Ca₂Ag₃TaO₆ (C2/m, no. 12), absolute temperature 600 K; r²SCAN; lattice thermal conductivity within one 100 nm grain (a) 2.0 W/(m K); lattice thermal conductivity within one 100 nm grain (b) 2.0 W/(m K); lattice thermal conductivity within one 100 nm grain (c) 3.5 W/(m K)
CaY₂Te₂Se₂ (P2/m, no. 10), absolute temperature 300 K; r²SCAN+rVV10; lattice thermal conductivity within one 100 nm grain (a) 3.1 W/(m K); lattice thermal conductivity within one 100 nm grain (b) 3.8 W/(m K); lattice thermal conductivity within one 100 nm grain (c) 2.1 W/(m K)
KNaNdTaO5 (P4/nmm), at 300 K; r²SCAN; lattice thermal conductivity within one 100 nm grain (a) 2.4 W/(m K); lattice thermal conductivity within one 100 nm grain (b) 2.4 W/(m K); lattice thermal conductivity within one 100 nm grain (c) 1.5 W/(m K)
NaSr₃SbO₆ (R-3c, no. 167), absolute temperature 600 K; r²SCAN; lattice thermal conductivity within one 100 nm grain (a) 2.0 W/(m K); lattice thermal conductivity within one 100 nm grain (b) 2.0 W/(m K); lattice thermal conductivity within one 100 nm grain (c) 2.3 W/(m K)
BaZnGeSe₄ (Ama2, no. 40), absolute temperature 300 K; r²SCAN+rVV10; lattice thermal conductivity within one 100 nm grain (a) 0.87 W/(m K); lattice thermal conductivity within one 100 nm grain (b) 1.2 W/(m K); lattice thermal conductivity within one 100 nm grain (c) 1.9 W/(m K)
ThCl4 (I41/a), at 600 K; r²SCAN+rVV10; lattice thermal conductivity within one 100 nm grain (a) 0.62 W/(m K); lattice thermal conductivity within one 100 nm grain (b) 0.62 W/(m K); lattice thermal conductivity within one 100 nm grain (c) 1.2 W/(m K)
MgZnSeS (R3m), at 300 K; r²SCAN; lattice thermal conductivity within one 100 nm grain (a) 10 W/(m K); lattice thermal conductivity within one 100 nm grain (b) 10 W/(m K); lattice thermal conductivity within one 100 nm grain (c) 5.7 W/(m K)
MnV(PO₄)₂F₂ (P-1, no. 2), absolute temperature 600 K; r²SCAN+U; lattice thermal conductivity within one 100 nm grain (a) 3.5 W/(m K); lattice thermal conductivity within one 100 nm grain (b) 3.1 W/(m K); lattice thermal conductivity within one 100 nm grain (c) 3.2 W/(m K)
Hg2CdTe2S (Cmc21), at 300 K; r²SCAN+rVV10; lattice thermal conductivity within one 100 nm grain (a) 0.32 W/(m K); lattice thermal conductivity within one 100 nm grain (b) 0.34 W/(m K); lattice thermal conductivity within one 100 nm grain (c) 0.42 W/(m K)
Cu₂HgGeSe₃S (Cm, no. 8), absolute temperature 300 K; r²SCAN; lattice thermal conductivity within one 100 nm grain (a) 1.0 W/(m K); lattice thermal conductivity within one 100 nm grain (b) 1.0 W/(m K); lattice thermal conductivity within one 100 nm grain (c) 0.89 W/(m K)
BaCa2MgSi2O8 (P-3), at 300 K; r²SCAN; lattice thermal conductivity within one 100 nm grain (a) 2.5 W/(m K); lattice thermal conductivity within one 100 nm grain (b) 2.5 W/(m K); lattice thermal conductivity within one 100 nm grain (c) 3.1 W/(m K)
K₂CoSe₂ (Ibam, no. 72), absolute temperature 300 K; r²SCAN+rVV10; lattice thermal conductivity within one 100 nm grain (a) 0.86 W/(m K); lattice thermal conductivity within one 100 nm grain (b) 0.67 W/(m K); lattice thermal conductivity within one 100 nm grain (c) 1.6 W/(m K)
AgF₂ (Pbcn, no. 60), absolute temperature 300 K; r²SCAN+rVV10; lattice thermal conductivity within one 100 nm grain (a) 1.2 W/(m K); lattice thermal conductivity within one 100 nm grain (b) 1.0 W/(m K); lattice thermal conductivity within one 100 nm grain (c) 2.0 W/(m K)
Ba₅SrS₆ (C2/m, no. 12), absolute temperature 600 K; r²SCAN+rVV10; lattice thermal conductivity within one 100 nm grain (a) 1.6 W/(m K); lattice thermal conductivity within one 100 nm grain (b) 1.5 W/(m K); lattice thermal conductivity within one 100 nm grain (c) 1.6 W/(m K)
Pr₃WO₆Cl₃ (P6₃/m, no. 176), absolute temperature 600 K; r²SCAN; lattice thermal conductivity within one 100 nm grain (a) 1.1 W/(m K); lattice thermal conductivity within one 100 nm grain (b) 1.1 W/(m K); lattice thermal conductivity within one 100 nm grain (c) 2.5 W/(m K)
Sr2Cu(PO4)2 (C2/m), at 600 K; r²SCAN; lattice thermal conductivity within one 100 nm grain (a) 1.5 W/(m K); lattice thermal conductivity within one 100 nm grain (b) 1.9 W/(m K); lattice thermal conductivity within one 100 nm grain (c) 1.2 W/(m K)
YZnAsO (R-3m, no. 166), absolute temperature 600 K; r²SCAN; lattice thermal conductivity within one 100 nm grain (a) 2.3 W/(m K); lattice thermal conductivity within one 100 nm grain (b) 2.3 W/(m K); lattice thermal conductivity within one 100 nm grain (c) 1.4 W/(m K)
Ba₃Te₂O₉ (P6₃/mmc, no. 194), absolute temperature 600 K; r²SCAN; lattice thermal conductivity within one 100 nm grain (a) 1.1 W/(m K); lattice thermal conductivity within one 100 nm grain (b) 1.1 W/(m K); lattice thermal conductivity within one 100 nm grain (c) 1.2 W/(m K)
NaCa3RuO6 (R-3c), at 300 K; r²SCAN; lattice thermal conductivity within one 100 nm grain (a) 3.4 W/(m K); lattice thermal conductivity within one 100 nm grain (b) 3.4 W/(m K); lattice thermal conductivity within one 100 nm grain (c) 4.3 W/(m K)
BPS₄ (I222, no. 23), absolute temperature 300 K; r²SCAN+rVV10; lattice thermal conductivity within one 100 nm grain (a) 23 W/(m K); lattice thermal conductivity within one 100 nm grain (b) 0.87 W/(m K); lattice thermal conductivity within one 100 nm grain (c) 1.2 W/(m K)
scheelite-type LuVO₄, absolute temperature 600 K; r²SCAN; lattice thermal conductivity within one 100 nm grain (a) 2.9 W/(m K); lattice thermal conductivity within one 100 nm grain (b) 2.9 W/(m K); lattice thermal conductivity within one 100 nm grain (c) 2.5 W/(m K)
Cu2BeGeTe4 (I-4), at 600 K; r²SCAN+rVV10; lattice thermal conductivity within one 100 nm grain (a) 3.1 W/(m K); lattice thermal conductivity within one 100 nm grain (b) 3.1 W/(m K); lattice thermal conductivity within one 100 nm grain (c) 2.5 W/(m K)
Mg2CrV3O8 (R-3), at 300 K; r²SCAN+U; lattice thermal conductivity within one 100 nm grain (a) 14 W/(m K); lattice thermal conductivity within one 100 nm grain (b) 14 W/(m K); lattice thermal conductivity within one 100 nm grain (c) 15 W/(m K)
MgGaVO₄ (P4₁22, no. 91), absolute temperature 600 K; r²SCAN+U; lattice thermal conductivity within one 100 nm grain (a) 7.9 W/(m K); lattice thermal conductivity within one 100 nm grain (b) 7.9 W/(m K); lattice thermal conductivity within one 100 nm grain (c) 7.7 W/(m K)